Simulation summary

Within PET-OMat-S (machine-learned potential), chromium diarsenide (P6_3/mmc, No. 194) is found to have a cell volume V (Z = 2) of 105.7 Å³. Within PBEsol, LiFePb2O6 (R3) is found to have a cell volume V (hexagonal axes) of 342.1 Å³, a number of formula units Z of 3 and a volume per atom of 11.40 Å³. SrZn2O3 (Cmmm, No. 65) was studied in r²SCAN, where its cell volume V equals 166.7 Å³ and its number of formula units Z equals 2. SrPtCuZn (R3m, No. 160) was studied in PBEsol, where its cell volume V (hexagonal axes) equals 251.2 Å³ and its number of atoms in the cell equals 12. Within PBE, Ti5SnS4 (R-3m, No. 166) is found to have a cell volume V (hexagonal axes, 30 atoms) of 479.1 Å³. Within HSE06, LuGe3 (Cmcm) is found to have a cell volume V (Z = 4) of 315.8 Å³ and a volume per atom of 19.74 Å³. Within PBEsol, CaPdGa2Ge (I4mm) is found to have a cell volume V (Z = 2) of 188.4 Å³. YGe2 (P6/mmm, No. 191) was studied in r²SCAN, where its cell volume V (3 atoms) equals 64.60 Å³ and its volume per atom equals 21.53 Å³. fluorite-type mercuric fluoride was studied in r2SCAN+D3, where its cell volume V (12 atoms) equals 169.2 Å³ and its volume per atom equals 14.10 Å³. Within r²SCAN, TiRu6Si5 (Cmmm, No. 65) is found to have a cell volume V of 303.1 Å³ and a number of formula units Z of 2. LaCsSeTe (R3m, No. 160) was studied in PBEsol, where its cell volume V (hexagonal axes, 12 atoms) equals 457.3 Å³. Pr5Co19B6 (P6/mmm) was studied in r²SCAN, where its cell volume V equals 377.7 Å³ and its number of formula units Z equals 1. Within r²SCAN, InGa4ScN6 (Pmm2, No. 25) is found to have a cell volume V of 150.8 Å³ and a number of formula units Z of 1. Mo2P3 (P-6m2, No. 187) was studied in LAK, where its cell volume V (Z = 1) equals 79.98 Å³. Zr2TaGe2 (P4/mbm, No. 127) was studied in PBEsol, where its cell volume V equals 179.2 Å³ and its number of formula units Z equals 2. Cs2Li2TiO4 (Ibam, No. 72) was studied in r²SCAN, where its cell volume V (36 atoms) equals 594.0 Å³.